Computed values

According to r2SCAN, monoclinic O6Si2Ti in C2/c has an electronic band gap at the r2SCAN level without SOC of 3.88 eV.